## ScZrGe (I4/mmm)
a learned potential, which relaxed it where DFT didn't results
MLIP equilibrium volume V_0: 19.68 Å³/atom
formation energy E_f from a purely MLIP-based relaxation: -0.686 eV per atom
energy above hull after MLIP-only relaxation: 105 meV atom⁻¹

## NaGaAs (P-6m2)
the learned potential PET-MAD, at its own relaxed structure and not DFT's results
MLIP equilibrium volume V_0: 21.91 Å³/atom
formation energy E_f from a purely MLIP-based relaxation: -0.425 eV per atom
energy above hull after MLIP-only relaxation: 61 meV atom⁻¹

## BeThN2 (Pnnm)
the learned potential PET-MAD, at its own relaxed structure and not DFT's results
MLIP equilibrium volume V_0: 14.88 Å³/atom
formation energy E_f from a purely MLIP-based relaxation: -1.459 eV per atom
energy above hull after MLIP-only relaxation: 134 meV atom⁻¹

## ZnVAsO6 (P312)
a learned potential, which relaxed it where DFT didn't results
MLIP equilibrium volume V_0: 9.95 Å³/atom
formation energy E_f from a purely MLIP-based relaxation: -1.814 eV per atom
energy above hull after MLIP-only relaxation: 102 meV atom⁻¹

## MgPtB (Cmmm)
a learned potential, which relaxed it where DFT didn't results
MLIP equilibrium volume V_0: 14.14 Å³/atom
formation energy E_f from a purely MLIP-based relaxation: -0.154 eV per atom
energy above hull after MLIP-only relaxation: 404 meV atom⁻¹

## ScMgMo2C4 (R-3m)
a learned potential, which relaxed it where DFT didn't results
MLIP equilibrium volume V_0: 10.81 Å³/atom
formation energy E_f from a purely MLIP-based relaxation: -0.060 eV per atom
energy above hull after MLIP-only relaxation: 224 meV atom⁻¹

## K3CoS4 (I-43m)
a learned potential, which relaxed it where DFT didn't results
MLIP equilibrium volume V_0: 26.46 Å³/atom
formation energy E_f from a purely MLIP-based relaxation: -0.748 eV per atom
energy above hull after MLIP-only relaxation: 235 meV atom⁻¹

## La2SiOI (C2/m)
a learned potential, which relaxed it where DFT didn't results
MLIP equilibrium volume V_0: 26.66 Å³/atom
formation energy E_f from a purely MLIP-based relaxation: -2.062 eV per atom
energy above hull after MLIP-only relaxation: 118 meV atom⁻¹